Calculated properties

According to DFT (PBEsol), Al4GaB7N12 (P3m1) has a volume of the conventional unit cell (24 atoms) of 187.5 Å³.
At the r2SCAN+D3(BJ) level, CaZnO2 (P3121) shows a volume of the conventional unit cell of 163.0 Å³, a number of atoms in the cell of 12 and a volume per atom of 13.58 Å³.
According to DFT (PBE), Hf5CP2N2 (Cm) has a volume of the conventional unit cell (20 atoms) of 289.3 Å³.
At the r2SCAN meta-GGA level, MgAlSiP3 (C222_1) shows a volume of the conventional unit cell (Z = 4) of 497.5 Å³ and a volume per atom of 20.73 Å³.
At the PET-OMAD-S (machine-learned potential) level, MoAs (I41md) shows a volume of the conventional unit cell of 126.9 Å³ and a number of formula units Z of 4.
At the r2SCAN meta-GGA level, BaSeO4 (I41/a) shows a volume of the conventional unit cell of 381.4 Å³ and a number of formula units Z of 4.
At the PBE+D3(BJ) level, WMoSSe3 (P3m1) shows a volume of the conventional unit cell of 114.9 Å³ and a number of formula units Z of 1.
According to r2SCAN+U, MgCrF6 (R-3) has a volume of the conventional unit cell (hexagonal axes, 24 atoms) of 288.0 Å³ and a volume per atom of 12.00 Å³.
According to TM, YScIn2N4 (P4mm) has a volume of the conventional unit cell of 103.1 Å³ and a number of atoms in the cell of 8.
According to r2SCANh, Ba12Lu5Bi9O42 (C2/m) has a volume of the conventional unit cell of 2115 Å³ and a number of atoms in the cell of 136.
According to r2SCAN+D3(BJ), indium sulfide (R-3m) has a volume of the conventional unit cell (hexagonal axes) of 335.9 Å³ and a number of formula units Z of 3.
According to SevenNet-0 (machine-learned potential), CaSrHfZrO6 (F-43m) has a volume of the conventional unit cell of 572.3 Å³ and a number of formula units Z of 4.
At the MACE-MPA-0 (machine-learned potential) level, Fe5Co3B4 (Cm) shows a volume of the conventional unit cell (Z = 2) of 212.7 Å³.
At the vdW-DF-cx level, germanium tetrafluoride (I-43m) shows a volume of the conventional unit cell of 169.2 Å³ and a number of formula units Z of 2.
According to BEEF-vdW, KLaO2 (P6_3/mmc) has a volume of the conventional unit cell of 154.9 Å³, a number of formula units Z of 2 and a volume per atom of 19.36 Å³.
At the r2SCAN+D4 level, Y5N3F4 (I4/mmm) shows a volume of the conventional unit cell (Z = 2) of 318.7 Å³.
At the r2SCAN+U level, CuHgPtO4 (Imma) shows a volume of the conventional unit cell of 350.3 Å³, a number of formula units Z of 4 and a volume per atom of 12.51 Å³.
According to BEEF-vdW, Cd3Se2Te (I-4m2) has a volume of the conventional unit cell of 392.4 Å³ and a number of atoms in the cell of 12.
At the r2SCAN meta-GGA level, Sr2IrH5 (I4mm) shows a volume of the conventional unit cell (Z = 2) of 222.7 Å³ and a volume per atom of 13.92 Å³.
According to r2SCAN meta-GGA, Ni3Zn4 (P63/m) has a volume of the conventional unit cell (Z = 2) of 167.3 Å³.
According to r2SCAN+SOC, Ca2AgSn (Fm-3m) has a volume of the conventional unit cell of 423.8 Å³, a number of atoms in the cell of 16 and a volume per atom of 26.48 Å³.
According to DFT (PBEsol), TiTaMn4 (P-3m1) has a volume of the conventional unit cell of 149.2 Å³ and a number of formula units Z of 2.
According to DFT (PBE), Nd7Ni5In6Ge3 (P-6) has a volume of the conventional unit cell of 470.2 Å³ and a number of atoms in the cell of 21.
According to DFT (PBEsol), ZrVSe4 (Pc) has a volume of the conventional unit cell (12 atoms) of 254.5 Å³.